Task: estimate the DFT (r2SCAN) result for Ir8MgBa7F48 (space group P-1) (remark: the magnetic order is undecided).
Answer: net magnetic moment 0.12 μB per atom

Task: estimate the DFT (r2SCAN) result for ZnCuPt (space group Imm2).
Answer: permittivity at 633 nm (ε1) -6.6 and permittivity at 633 nm (ε2) 17